DFT results

[DFT-r2SCAN] trigonal InGeSe3 (P-31m): calculated band gap = 1.17 eV
[DFT-HSE06] orthorhombic ZrSeS (Pmn21): calculated band gap = 1.22 eV; vs experiment: ZrSeS (P-3m1): band gap 1.46 eV (single crystal, n-type, approximate)